Si2 Sr1 [#70] was studied in DFT (r2SCAN), where its volume of the unit cell equals 547.9 Å³ and its number of atoms in the cell equals 24.